Simulation summary

FeCo$_{4}$ (space group No. 87) | DFT-PBEsol | lowest optical phonon at the zone centre (negative if imaginary) 188.9 cm⁻¹
CeHf$_{3}$O$_{8}$ (space group No. 2) | DFT-HSE06 | theoretical least direct gap 4.08 eV | theoretical band gap with spin-orbit coupling 3.97 eV | density 9.10 g/cm³ | energy above competing phases 53 meV/atom